Q: What does r2SCAN give for Y2Ru2O7 pyrochlore (100) (terminated by half a layer of Y2Ru2 over O)?
A: The outer atoms move out from slab middle (Y) is -0.44 Å and the outer atoms move out from slab middle (Ru) is -0.93 Å.

Q: What does HSE06+SOC give for holes in Ru2SbAs3 in Pm, #6?
A: The highest power factor over relaxation time (300 K) is 18 ×10¹⁰ W/(m K² s), the highest power factor over relaxation time (600 K) is 55 ×10¹⁰ W/(m K² s) and the highest power factor over relaxation time (900 K) is 94 ×10¹⁰ W/(m K² s).

Q: What does PBEsol give for Pb4GeTe5 in Immm (on the lattice of Pb4SnTe5)?
A: The calculated band gap is 0.5 eV.

Q: What does r2SCAN+rVV10 give for H2BOF3 in P21/c, #14?
A: The electron density of states mass is 0.62 m_e, the effective density of conduction states at 300 K is 1.2e+19 per cm³, the distance to the next conduction band is 2.18 eV, the hole mass is 15 m_e, the hole density of states mass is 16 m_e and the effective density of valence states at 300 K is 1.7e+21 per cm³.

Task: estimate the r2SCAN result for Fe3AlC in R-3m, #166.
Answer: shear modulus 83 GPa and Young's modulus 213 GPa

Task: estimate the r2SCAN with HSE06 band edges result for the point defect Sc_{Nb} in wolframite-type ScNbO4 (remark: further charges may be stable).
Answer: zero phonon line (electron capture at charge -1) 3.72 eV, relaxation energy (electron capture at charge -1) 1.12 eV, mean phonon energy (electron capture at charge -1) 57 meV, lower bound on the Huang Rhys factor (electron capture at charge -1) 19.7, classical barrier to nonradiative capture (electron capture at charge -1) 1.50 eV and emission peak if radiative (electron capture at charge -1) 2.60 eV

Task: estimate the r2SCAN result for Ru3Al2B2 in Cmmm, #65.
Answer: shear modulus 116 GPa, Young's modulus 302 GPa, Poisson ratio 0.30, density 8.08 g/cm³, hydrostatic bulk modulus 252 GPa and universal anisotropy index 0.29

Task: estimate the r2SCAN result for Mg10TiSnO8(BO3)4 in C2/m, #12.
Answer: electron mass (along b) 32 m_e

Q: What does HSE06 give for the point defect Sb_{Se} in MgCd2SSe2 in Imm2, #44 (on 1 of 10 sublattice sites)?
A: The lattice constant a is 4.179 Å, the lattice constant b is 12.85 Å, the lattice constant c is 6.076 Å, the mean distance from the doped site to its 4 nearest neighbours is 2.786 Å and the change in volume per atom is 1.493 %.

Q: What does PET-OMat-S (machine-learned potential) give for Ni8Ga in I4/mmm, #139 (remark: without LO-TO splitting)?
A: The highest zone-center phonon frequency is 265 cm-1.

Q: What does r2SCAN+U give for Fe2O(PO4) in C2/c, #15 (for T = 600 K)?
A: The cubic forces at classical thermal displacements percent of harmonic is 21, the four phonon percent of heat carrying phonons scattering is 25 and the tunnelling percent of conductivity is 36.

Task: estimate the PBEsol result for ScInN2 in Pmn21, #31.
Answer: static dielectric constant 12

Task: estimate the PBEsol result for Li2InGaTe4 in I-42m.
Answer: bulk modulus 29 GPa

Q: What does LDA give for the neutral point defect V_{Al} (next to 4 Ag and 6 Al) in YAg5Al7 in C2, #5 (26-atom host supercell)?
A: The density of states within about 0.4 eV of the Fermi level is 0.283 states/eV per atom.

Q: What does PBEsol give for Ir4Al5Ge in Cmmm?
A: The density of states within about 0.2 eV of the Fermi level is 0.523 states/eV per atom.

Task: estimate the r2SCAN result for PdAu2Zn3 in P4/mmm, #123.
Answer: shear modulus 26.4 GPa, Young's modulus 74.6 GPa, Poisson ratio 0.41, density 12.8 g/cm³, hydrostatic bulk modulus 141 GPa and universal anisotropy index 6.5

Q: What does r2SCAN with HSE06 band edges give for the point defect Er_{Ta} in β-TaON (growth conditions most conducive to defect formation)?
A: The formation energy with Fermi level at valence band top (charge +4) is 1.99 eV, the formation energy with Fermi level at valence band top (charge +3) is 3.50 eV, the formation energy with Fermi level at valence band top (charge +2) is 3.43 eV, the formation energy with Fermi level at valence band top (charge +1) is 4.12 eV and the formation energy with Fermi level at valence band top (charge -2) is 7.09 eV.

Task: estimate the r2SCAN+rVV10 shifted to the HSE06 gap result for C21H14N2O2 in P-1, #2.
Answer: calculated onset above band gap 0.05 eV, onset of direct absorption at 10 per μm 1.94 eV and efficiency of an ideal solar cell 0.5 μm thick by direct absorption 23.4 %

Q: What does r2SCAN give for MnRhIrAl in F-43m, #216?
A: The reflectance (450 nm) is 49 %, the reflectance (550 nm) is 52 %, the reflectance (633 nm) is 51 % and the reflectance (650 nm) is 51 %.

Task: estimate the r2SCAN+rVV10 result for SmBi3S6 in P21/m, #11.
Answer: electron mass (along b) 0.58 m_e, electron mass (at 5° from the normal to the bc plane) 0.77 m_e and electron mass (at 5° from c) 2.6 m_e

Task: estimate the r2SCAN result for BaTh(PO4)2 in C2.
Answer: mean electron effective mass 18.00 m_e

Q: What does r2SCAN+U give for K2Ni(SeO4)2·6H2O in P21/c, #14?
A: The volume is 11 Å³/atom.

Task: estimate the HSE06 result for NbIr in P4/mmm, #123.
Answer: bulk modulus 289 GPa
Experimentally, NbIr (P4/mmm) has a bulk modulus of 301 GPa (CuAu type).

Q: What does r2SCAN give for Re3Ge7 in Cmcm, #63?
A: The states at the Fermi level per eV per atom of its element (Re 5d) is 0.32, the states at the Fermi level per eV per atom of its element (Ge 4s) is 0.020 and the states at the Fermi level per eV per atom of its element (Ge 4p) is 0.058.